When LaMg3InAs4 (P3m1) is calculated with r²SCAN+rVV10, the D_calc is 4.45 g/cm^3, the energy relative to competing phases is 32 meV atom⁻¹ and the cohesive energy per atom is 3.62 eV/atom.

We ran r2SCAN meta-GGA on CaCoGa2 (Cmcm) and found that its magnetization M is 0.00 μB per atom.

We ran r2SCAN meta-GGA on Sr3CaHf4O12 (Pm, #6) and found that its electron density-of-states effective mass is 0.85 m_e, its effective density of states for electrons at T = 300 K is 2e+19 per cm³, its energy offset of the second conduction band from the first is 0.08 eV, its mh* is 3.8 m_e, its hole DOS mass mdh is 6.8 m_e and its valence-band effective DOS at 300 K is 4.4e+20 per cm³.

When NiZnTe (P4/nmm, #129) is calculated with HSE06 hybrid DFT, the formation energy per atom is -0.24 eV/atom.